DFT results

- Ir (P63/mmc): PW91 cell volume (4 atoms) 58.54 Å³
- AlGaN2 (Cm): DFT-PBE volume of the unit cell 268.7 Å³, number of formula units Z 6
- ScGeH3CO3 (R-3): r²SCAN+D4 conventional cell volume (hexagonal axes, 54 atoms) 702.5 Å³
- Hf4TeSe3 (C2): DFT-PBEsol unit-cell volume 318.2 Å³, number of atoms in the cell 16
- LaInGa (Imma): DFT-r2SCAN unit-cell volume (12 atoms) 322.6 Å³, volume per atom 26.88 Å³
- ordered Al0.75In0.25P (P-43m): SevenNet-l3i5 (machine-learned potential) cell volume V (8 atoms) 177.2 Å³, volume per atom 22.15 Å³
- RhTi6As2 (P-62m): DFT-r2SCAN cell volume V (Z = 1) 144.5 Å³
- AlAgSe2 (P-4m2): DFT (LDA) cell volume V (Z = 1) 93.76 Å³
- SnLiSr (P-6m2): DFT-PBEsol volume of the unit cell 82.16 Å³, number of formula units Z 1, volume per atom 27.39 Å³
- Ti3Sc4O12 (P-1): DFT-r2SCAN unit cell volume (38 atoms) 407.7 Å³, volume per atom 10.73 Å³
- ScMgS2 (R-3m): mBEEF cell volume (hexagonal axes) 212.3 Å³, number of atoms in the cell 12
- Na7InS3 (I4/mmm): DFT-r2SCAN volume of the unit cell (44 atoms) 1042 Å³